Calculated properties

When monoclinic Mg4Ga5 [C2/m] is calculated with r2SCAN, the shear modulus G is 22.7 GPa, the tensile modulus is 59.7 GPa, the Poisson coefficient is 0.31, the theoretical density is 4.32 g cm⁻³, the bulk modulus is 53.1 GPa and the universal anisotropy index A^U is 0.59. We ran r2SCAN on MoRu3P2 [Pmn21] and found that its shear modulus G is 127 GPa and its tensile modulus is 329 GPa. We ran r2SCAN+rVV10 on rhombohedral Ac3MgAgAs4 [R3m] and found that its shear modulus G is 36 GPa and its tensile modulus is 92 GPa. We ran r2SCAN on tetragonal Mg2PdSn [P4/mmm] and found that its shear modulus G is 17.2 GPa, its tensile modulus is 47.6 GPa, its Poisson coefficient is 0.38, its theoretical density is 5.86 g cm⁻³, its bulk modulus is 63.9 GPa and its universal anisotropy index A^U is 0.81. When tetragonal Ba5OS4 [I4] is calculated with r2SCAN+rVV10, the shear modulus G is 25.9 GPa, the tensile modulus is 65.3 GPa, the Poisson coefficient is 0.26, the theoretical density is 4.53 g cm⁻³, the bulk modulus is 45.4 GPa and the universal anisotropy index A^U is 0.65. When orthorhombic CsDyZnTe3 [Cmcm] is calculated with r2SCAN+rVV10, the shear modulus G is 15.0 GPa, the tensile modulus is 37.0 GPa, the Poisson coefficient is 0.23, the theoretical density is 5.81 g cm⁻³, the bulk modulus is 21.9 GPa and the universal anisotropy index A^U is 1.2. As measured, it has a density of 5.803 g/cm³ (orthorhombic, 153 K, calculated from X-ray cell). When monoclinic Sr5Ga6O14 [P21/c] is calculated with r2SCAN, the shear modulus G is 37 GPa and the tensile modulus is 100 GPa. We ran r2SCAN on monoclinic CaYP7O20 [C2/c] and found that its shear modulus G is 30.5 GPa, its tensile modulus is 74.0 GPa, its Poisson coefficient is 0.21, its theoretical density is 2.52 g cm⁻³, its bulk modulus is 42.6 GPa and its universal anisotropy index A^U is 0.67.